First-principles data

ZrTi<sub>2</sub>PdO (zirconium titanium palladium oxide) (I4/mcm) by DFT-r2SCAN -> net moment 0.00 μB/formula unit
MnAu6In2 (P42/mnm) by DFT-r2SCAN -> total magnetic moment 0.00 μB/formula unit
Li<sub>4</sub>MnGeO<sub>6</sub> (C2) by r²SCAN+U -> total magnetic moment per formula unit 0.00 μB
intermetallic CaMn<sub>2</sub>Al<sub>2</sub> (I4/mmm) by revTPSS -> magnetic moment 0.00 μB/formula unit
L21 TaCo<sub>2</sub>Al by WC -> magnetic moment 1.95 μB/formula unit
intermetallic Co<sub>4</sub>Ni<sub>5</sub> (I4/mmm) by DFT-HSE06 -> net moment per formula unit 11.67 μB
intermetallic Fe<sub>2</sub>Ni (Fd-3m) by DFT-PBE (remark: another spin order may be lower) -> magnetic moment 4.98 μB per formula unit
CrB-type VB (Cmcm) by DFT-r2SCAN -> magnetic moment 0.00 μB per formula unit
K<sub>2</sub>NbSe<sub>3</sub> (potassium niobium selenide) (P6<sub>3</sub>/mcm) by r²SCAN+rVV10 (remark: the magnetic order is undecided) -> magnetic moment per formula unit 1.00 μB
Ba<sub>3</sub>RuO<sub>5</sub> (barium ruthenium oxide) (Immm) by DFT-PBEsol (remark: other calculations of this phase find no net moment) -> magnetic moment 0.78 μB/formula unit
EuRh3C (Pm-3m) by DFT-r2SCAN -> magnetic moment 0.00 μB/formula unit
TlAl15As16S48 (Cm) by optB86b-vdW -> total moment μ<sub>tot</sub> 0.00 μB per formula unit
Ca<sub>3</sub>SbP (R3c) by DFT-r2SCAN -> total spin moment per formula unit 0.00 μB
intermetallic FeCoGa<sub>2</sub> (C2/m) by DFT-HSE06 (remark: doubtful: it relaxed to a cell whose proportions differ from the given one's by over 8%; another spin order may be lower) -> magnetic moment 3.69 μB/formula unit
intermetallic CoPtNi (P3m1) by DFT (LDA) (remark: another spin order may be lower) -> total magnetic moment 2.69 μB/formula unit
Fe2W (P63/mmc) by DFT-PBEsol (remark: doubtful) -> net moment per formula unit 1.18 μB
intermetallic Mn<sub>5</sub>Fe<sub>2</sub> (C2/c) by DFT-r2SCAN -> total spin moment 0.00 μB per formula unit
Ba<sub>3</sub>La<sub>2</sub>Ge<sub>2</sub>Se<sub>4</sub> (R3m) by r²SCAN+rVV10 -> magnetic moment 0.00 μB per formula unit
LiMgAl<sub>4</sub>V<sub>6</sub>O<sub>16</sub> (C222<sub>1</sub>) by DFT-r2SCAN -> total magnetic moment 0.00 μB/formula unit
TiTaSb (I4/mmm) by DFT-r2SCAN (remark: the magnetic order is undecided) -> total spin moment per formula unit 0.11 μB
CaTiF<sub>5</sub> (calcium titanium fluoride) (C2/c) by DFT-HSE06 -> total magnetic moment per formula unit 1.00 μB
BaLa<sub>2</sub>S<sub>4</sub> (barium lanthanum sulfide) (C2/m) by r²SCAN+rVV10 -> total moment μ<sub>tot</sub> 0.00 μB per formula unit
intermetallic Co<sub>3</sub>RuNi<sub>4</sub> (P4/mmm) by DFT-r2SCAN (remark: another spin order may be lower) -> total spin moment 8.96 μB per formula unit
MgBeSe2 (I-42d) by r²SCAN+rVV10 -> magnetic moment 0.00 μB per formula unit